We ran AMSET without the carriers' screening of phonons (r2SCAN's bands fitted to HSE06's, with spin-orbit coupling) on tetragonal magnesium mercury cadmium telluride MgHg2CdTe4 (#121) and found that its hole mobility at 300 K (AMSET) is 34 cm2/V·s, its maximum p-type power factor at 300 K from AMSET is 6.7 μW/(cm K²), its AMSET thermopower at 300 K for 10¹⁹ cm⁻³ hole doping is 287 μV K⁻¹, its figure of merit zT at 300 K and optimal hole doping, using an assumed value of κl is 0.17, its hole mobility μh at 300 K along the second-highest-mobility axis (AMSET) is 34 cm2/V·s and its intrinsic hole–polar-phonon scattering rate at 300 K is 92.2 per ps.